Compound  Symmetry  Method  Result
W2RhB2  Immm  r2SCAN  elastic constant (C11) 557 GPa; elastic constant (C12) 237 GPa; elastic constant (C13) 265 GPa; elastic constant (C22) 626 GPa; elastic constant (C23) 147 GPa; elastic constant (C33) 579 GPa
BaInSn6  Amm2  r2SCAN  electrons per atom (filled shells, Sn 5s) 1.6; band centre from the Fermi level (filled shells, Sn 5s) -6.80 eV; electrons per atom (filled shells, Sn 5p) 2.5; band centre from the Fermi level (filled shells, Sn 5p) -2.89 eV